- Pd12Pt3Au in P4/mmm, no. 123: DFT-r2SCAN states at Fermi level with spin-orbit coupling 1.44 per eV per atom
- TbTmCu2O2Se2 in P4mm: DFT-r2SCAN nearest neighbours (Tm–O) 2.19 Å, nearest neighbours (Tb–O) 2.25 Å, nearest neighbours (Cu–Se) 2.49 Å
- Ni10Mn3O16 in C2/m, no. 12: r2SCAN+U volume 10 Å³ per atom
- CaCuSi in P63/mmc, no. 194: DFT-r2SCAN colour CIELAB (L*) 85, colour CIELAB (a*) -5, colour CIELAB (b*) 1, colour CIELAB (C*) 5
- CoAu3Cu2Sn6 in C2/m, no. 12, (100) slab, film thickness 13.0 Å: DFT-PBEsol density of states within about 0.2 eV of the Fermi level 0.518 states/eV per atom
- YScO3/CaHfO3 heterostructure (substrate: KTaO3(001)): a dielectric-dependent hybrid with spin–orbit coupling hole barrier from the first layer into the second 0.552 eV, calculated first layer's gap 6.53 eV, calculated second layer's gap 6.70 eV
- MgZn3O4 in Cm: DFT-r2SCAN volume 12 Å³ per atom
- Ca2SnO4 in Imma, no. 74, calculated at 600 K: DFT-r2SCAN lattice thermal conductivity 6.1 W/(m K), isotopically pure lattice thermal conductivity 6.1 W/(m K), lattice thermal conductivity in 100 nm grains 4.3 W/(m K), lattice thermal diffusivity 2.3 mm²/s, isochoric heat capacity 2.66 MJ/(m³ K), heat capacity weighted anharmonic linewidth percent of frequency 2.8
- Ba3Al4O9 in P-1, no. 2, Mg(Al), on the 2i (0.41, 0.18, 0.81) site: r2SCAN with HSE06 band edges (remark: further charges may be stable) emission width at 300 K (electron capture at charge 0) 0.70 eV
- Pnnm InS(010) on top of R-3m KPrTe2(0001): r2SCAN+rVV10 with HSE06 band edges (remark: 4f levels left out) valence offset (film less substrate) -2.14 eV, conduction offset (film less substrate) -1.85 eV
- Ca2Pt4Ge3Bi in P-4m2, no. 115: DFT-r2SCAN mean Bader charge (Ca) 1.47 e, mean Bader charge (Pt) -1.06 e, mean Bader charge (Ge) 0.30 e, mean Bader charge (Bi) 0.38 e
- P63/mmc Mg(0001) on P21/c La2Si2O7(011): r2SCAN+rVV10 with HSE06 band edges (remark: this method failed a lab check: a barrier's change between two metals on one substrate) electron barrier 3.21 eV, hole barrier 3.73 eV